First-principles data

Calculations on tetragonal BiF₄Li (space group I4₁/a) with r²SCAN yield an energy of formation of -2.80 eV per atom.

Calculations on KSr3GeCl3 (space group Pm-3m) with HSEsol yield an energy of formation of -1.76 eV per atom.

Calculations on tetragonal MnPt₂Rh (space group P4/mmm) with r²SCAN yield an energy of formation of -0.44 eV per atom.

Calculations on Rb(ClO4)He (space group F-43m) with r²SCAN yield an energy of formation of -0.61 eV per atom.

Calculations on monoclinic AuF₈K₂Mn (space group C2/m) with r2SCAN+U+rVV10 yield an energy of formation of -2.39 eV per atom.

Calculations on tetragonal BN₂Na₃ (space group I4/mmm) with r²SCAN yield an energy of formation of -0.58 eV per atom.

With r²SCAN, we obtain for hexagonal B₄ScTa (space group P6/mmm) an energy of formation of -0.94 eV per atom.

Calculations on orthorhombic BrO₂PbSb (space group Cmcm) with r2SCANh yield an energy of formation of -1.34 eV per atom.